Simulation summary

[r2SCAN+rVV10] amorphous Se-In (5 at.% In, balance Se) (remark: a learned potential made the glass): electronic contribution to the dielectric constant = 7.33, zero-frequency dielectric constant = 10.3